DFT results

Q: What does HSE06 give for MnRh2Pb4 in P4/mmm (remark: not the ground state)?
A: The volume of the unit cell is 152.6 Å³ and the number of atoms in the cell is 7.

Q: What does PET-OMat-S (machine-learned potential) give for FeIr3 in #63?
A: The volume of the unit cell is 222.0 Å³ and the number of atoms in the cell is 16.

Q: What does rev-vdW-DF2 give for Te4O6Cl3F in P1?
A: The volume of the unit cell is 261.1 Å³, the number of formula units Z is 1 and the volume per atom is 18.65 Å³.

Q: What does PW91 give for B2 FeCo?
A: The volume of the unit cell is 23.11 Å³ and the number of atoms in the cell is 2.